| crystal | symmetry | case | functional | remark | highest power factor over relaxation time (300 K) [×10¹⁰ W/(m K² s)] | highest power factor over relaxation time (600 K) [×10¹⁰ W/(m K² s)] | highest power factor over relaxation time (900 K) [×10¹⁰ W/(m K² s)] |
|---|---|---|---|---|---|---|---|
| calcium titanium sulfide | Pnma | p-type conduction | r²SCAN + SOC | The undoped crystal's own electrons and holes change the coefficient by 10 μV/K or more up to 10¹⁸ per cm³ at 600 K and up to 10¹⁹ at 900 K, and the second set's often at heavier doping and lower temperature too. Those values, of which some even have their sign reversed, hang on the gap, and on giving electrons and holes the same relaxation time. r2SCAN usually makes a gap too narrow. HSE06 gives these bands a gap of 1.00 eV | 6.9 | 23 | 39 |